{"compound": "Zr2OSe3", "space_group": "P2_1/m, #11", "method": "r2SCAN+rVV10", "cell volume [Å³]": 241.9, "number of formula units Z": 2, "volume per atom [Å³]": 20.16}
{"compound": "indium monobismuthide", "space_group": "P4/nmm, #129", "method": "mBEEF", "cell volume [Å³]": 124.0, "number of formula units Z": 2, "volume per atom [Å³]": 31.01}
{"compound": "Ba3Bi2O", "space_group": "Cmcm", "method": "r2SCAN+rVV10", "cell volume [Å³]": 842.2, "number of atoms in the cell": 24}
{"compound": "MgSiO4H2", "space_group": "P2_1/c, #14", "method": "HSE06+D3", "cell volume [Å³]": 110.6, "number of atoms in the cell": 16}
{"compound": "magnesium ditantalate", "space_group": "P-42_1m, #113", "method": "DFT-PBEsol", "cell volume [Å³]": 207.7, "number of formula units Z": 2}
{"compound": "Ga2Ni2Ce", "space_group": "I4/mmm, #139", "method": "MACE-MPA-0 (machine-learned potential)", "cell volume (Z = 2) [Å³]": 172.8}
{"compound": "Hf2PdSi2", "space_group": "P4/mbm", "method": "DFT-r2SCAN", "cell volume (10 atoms) [Å³]": 163.8, "volume per atom [Å³]": 16.38}
{"compound": "InZrHf2B4", "space_group": "P3m1, #156", "method": "DFT-r2SCAN", "cell volume (8 atoms) [Å³]": 104.4}
{"compound": "RuZrSr2O6", "space_group": "I4/m, #87", "method": "DFT-r2SCAN", "cell volume [Å³]": 260.9, "number of formula units Z": 2, "volume per atom [Å³]": 13.04}
{"compound": "TiMo3", "space_group": "P21/m", "method": "PET-MAD-S 1.6 (machine-learned potential)", "cell volume (8 atoms) [Å³]": 126.6}
{"compound": "Cr3Si-type trimolybdenum silicide", "method": "DFT-HSE06", "cell volume (8 atoms) [Å³]": 114.7}
{"compound": "Fe8P", "space_group": "R-3, #148", "method": "DFT-PBE", "cell volume (hexagonal axes) [Å³]": 304.3, "number of atoms in the cell": 27, "volume per atom [Å³]": 11.27}
{"compound": "GaRuHf", "space_group": "P-62m, #189", "method": "DFT-r2SCAN", "cell volume (9 atoms) [Å³]": 148.3}
{"compound": "InB3P3Sb", "space_group": "R3m, #160", "method": "HISS", "cell volume (hexagonal axes, Z = 3) [Å³]": 385.8}
{"compound": "Zr5GaSn3", "space_group": "P63/mcm", "method": "DFT-r2SCAN", "cell volume [Å³]": 385.9, "number of formula units Z": 2}
{"compound": "β-MoGe2", "space_group": "I4/mmm", "method": "DFT (LDA)", "cell volume [Å³]": 87.24, "number of formula units Z": 2, "volume per atom [Å³]": 14.54}
{"compound": "In2AgSc3", "space_group": "P4/mmm, #123", "method": "N12", "cell volume [Å³]": 126.4, "number of formula units Z": 1}
{"compound": "RhZr2Mg", "space_group": "P4mm, #99", "method": "LAK", "cell volume (Z = 1) [Å³]": 81.94, "volume per atom [Å³]": 20.48}
{"compound": "Ag4Y3LaTe8", "space_group": "P1, #1", "method": "HISS", "cell volume [Å³]": 495.2, "number of atoms in the cell": 16}
{"compound": "Mo2Nb", "space_group": "Fmmm, #69", "method": "DFT-r2SCAN", "cell volume (12 atoms) [Å³]": 196.1, "volume per atom [Å³]": 16.34}
{"compound": "zinc-blende ZnS", "space_group": "F-43m, #216", "method": "MACE-MPA-0+D3(BJ) (machine-learned potential)", "cell volume (Z = 4) [Å³]": 155.9}
{"compound": "AgCaO2", "space_group": "C2/m, #12", "method": "DFT (LDA)", "cell volume [Å³]": 202.0, "number of atoms in the cell": 16}
{"compound": "InSc2YN4", "space_group": "I-4m2, #119", "method": "DFT-PBEsol", "cell volume (16 atoms) [Å³]": 197.4}
{"compound": "CrVZrN3", "space_group": "P3m1", "method": "DFT-r2SCAN", "remark": "doubtful", "cell volume (Z = 1) [Å³]": 60.46}